Task: estimate the r2SCAN result for CoPtHg8 (space group Pm-3m).
Answer: net moment per formula unit 0.00 μB

Task: estimate the r2SCAN result for CsMoP₂Te₇ (space group C2).
Answer: net moment per formula unit 0.00 μB

Q: What does r2SCAN+U give for Cu20O8(AsO4)7(SeO4) (space group P1) (remark: the magnetic order is undecided)?
A: The net moment per formula unit is 9.00 μB.

Q: What does r2SCAN give for Cs2PtAs2 (space group Pnma)?
A: The net moment per formula unit is 0.00 μB.

Task: estimate the r2SCAN result for CrRu₂Zn (space group P4/mmm).
Answer: net moment per formula unit 0.9 μB

Q: What does r2SCAN give for Mn₄FeGe (space group Cm)?
A: The net moment per formula unit is 0.00 μB.

Task: estimate the r2SCAN result for EuLiP (space group P6₃/mmc).
Answer: net moment per formula unit 7.00 μB

Task: estimate the PBEsol+SOC result for NpRu₂Si₂ (space group I4/mmm) (remark: other calculations of this phase find no net moment).
Answer: net moment per formula unit 2.83 μB

Q: What does HISS give for FeCo₃Ga₄ (space group P4/mmm) (remark: doubtful; other calculations of this phase find no net moment)?
A: The net moment per formula unit is 7.50 μB.

Task: estimate the HSE06 result for V₄O₅ (space group I4/m) (remark: other calculations of this phase find no net moment).
Answer: net moment per formula unit 10.00 μB

Task: estimate the vdW-DF3-opt2 result for IrOBr₂ (space group Immm).
Answer: net moment per formula unit 0.00 μB

Task: estimate the r2SCAN result for Ca4GeO6 (space group R-3c).
Answer: net moment per formula unit 0.00 μB

Task: estimate the r2SCAN result for Sr(BH₄)₂ (strontium borohydride) (space group R-3).
Answer: net moment per formula unit 0.00 μB

Q: What does AM05+U give for ZnGdPtGe₂ (space group I-4m2) (remark: another spin order may be lower)?
A: The net moment per formula unit is 7.08 μB.

Q: What does r2SCAN give for La₂PdO₄ (space group Cmce)?
A: The net moment per formula unit is 0.00 μB.

Q: What does r2SCAN+rVV10 give for Li₃PbBi₃ZnCl₁₆ (space group P2)?
A: The net moment per formula unit is 0.00 μB.

Task: estimate the r2SCAN result for K₂VO₂(PO₄) (space group P2₁/c).
Answer: net moment per formula unit 0.00 μB

Q: What does r2SCAN+U give for MgNi₂Mn₃O₈ (space group P2/m)?
A: The net moment per formula unit is 1.00 μB.

Q: What does r2SCAN give for Ti₆MnCo₅ (space group Immm)?
A: The net moment per formula unit is 3.74 μB.

Q: What does r2SCAN give for Ba4Sr2Ti2V3O16 (space group I4/mmm) (remark: the magnetic order is undecided)?
A: The net moment per formula unit is 3.00 μB.

Task: estimate the r2SCAN result for MgCu2 (space group P6/mmm).
Answer: net moment per formula unit 0.00 μB

Task: estimate the HSE06 result for Mn₂FeIn (space group P4/mmm) (remark: doubtful: this method may have relaxed the cell to another structure than the given one; another spin order may be lower).
Answer: net moment per formula unit 11.12 μB

Q: What does r2SCAN give for MgZn₂P₂ (space group P6₃mc)?
A: The net moment per formula unit is 0.00 μB.

Task: estimate the HSE06 result for Cr₄WC₄N (space group R-3m) (remark: another spin order may be lower).
Answer: net moment per formula unit 9.08 μB